First-principles data

[r²SCAN+rVV10] BiSbSe3 (11-20) in R3m: specific surface energy = 0.52 J/m²
[r²SCAN+rVV10] InSn2Bi in I4/mmm: shear modulus = 11.4 GPa, elastic modulus = 31.9 GPa, lateral contraction ratio ν = 0.40, density = 7.95 g/cm^3, incompressibility K = 52.3 GPa, universal anisotropy index A^U = 23
[r²SCAN+rVV10] amorphous 74SnO2–17ZnO–9GeO2 (mol%) (remark: a learned potential made the glass; this method failed its lab check; its conductivities tend to be low): vibrational thermal conductivity at 600 K in the Allen–Feldman model = 0.888 W/(m·K)
[derived from a search for surface states (r²SCAN)] ordered CdSe0.2S0.8 in Cmc21: semi-local surface gap normalised to the bulk value, E_g,surf/E_g,bulk = 100 %